Task: estimate the r²SCAN+rVV10 result for ordered Ba0.5Sr0.5PdAs (space group #164).
Answer: number of electrons in occupied 4p states per As atom 4.2 and arsenic 4p band centre (filled states only, Fermi level at zero) -2.35 eV

Task: estimate the r2SCAN meta-GGA result for wadeite-type K2HfSi3O9.
Answer: number of electrons in occupied 2p states per O atom 5.1 and barycentre of the filled part of the O 2p band referenced to the valence band edge E_v -2.31 eV

Q: What does r²SCAN+rVV10 give for C12H13O9Rb (space group #2)?
A: The number of electrons in occupied 4p states per Rb atom is 6.0, the barycentre of the filled part of the Rb 4p band referenced to the valence band edge E_v is -9.13 eV, the number of electrons in occupied 1s states per H atom is 0.6, the barycentre of the filled part of the H 1s band referenced to the valence band edge E_v is -5.92 eV, the number of electrons in occupied 2p states per C atom is 2.5 and the barycentre of the filled part of the C 2p band referenced to the valence band edge E_v is -4.97 eV.

Task: estimate the r2SCAN meta-GGA result for YMgPt2Ga4 (space group #38).
Answer: number of electrons in occupied 4d states per Y atom 2.1, yttrium 4d band centre (filled states only, Fermi level at zero) -3.01 eV, number of electrons in occupied 5d states per Pt atom 9.0, platinum 5d band centre (filled states only, Fermi level at zero) -3.92 eV, number of electrons in occupied 4s states per Ga atom 1.1 and gallium 4s band centre (filled states only, Fermi level at zero) -6.83 eV

Q: What does r2SCAN meta-GGA give for AgBi2RuO8 (space group #65)?
A: The number of electrons in occupied 4d states per Ru atom is 5.6, the ruthenium 4d band centre (filled states only, Fermi level at zero) is -4.10 eV, the number of electrons in occupied 2p states per O atom is 4.9 and the oxygen 2p band centre (filled states only, Fermi level at zero) is -3.49 eV.

Task: estimate the r2SCAN meta-GGA result for GaAsO3 (space group Pcca).
Answer: number of electrons in occupied 4p states per As atom 1.6, barycentre of the filled part of the As 4p band referenced to the valence band edge E_v -4.73 eV, number of electrons in occupied 2p states per O atom 4.9 and barycentre of the filled part of the O 2p band referenced to the valence band edge E_v -3.62 eV

Task: estimate the r²SCAN+U result for Fe4O5 (space group #63).
Answer: number of electrons in occupied 3d states per Fe atom 5.9, barycentre of the filled part of the Fe 3d band referenced to the valence band edge E_v -5.18 eV, number of electrons in occupied 2p states per O atom 5.2 and barycentre of the filled part of the O 2p band referenced to the valence band edge E_v -4.20 eV

Task: estimate the r2SCAN meta-GGA result for MnPdTiSe4 (space group #8).
Answer: number of electrons in occupied 3d states per Mn atom 5.4, manganese 3d band centre (filled states only, Fermi level at zero) -3.41 eV, number of electrons in occupied 4d states per Pd atom 9.0, palladium 4d band centre (filled states only, Fermi level at zero) -3.32 eV, number of electrons in occupied 3d states per Ti atom 2.7 and titanium 3d band centre (filled states only, Fermi level at zero) -2.97 eV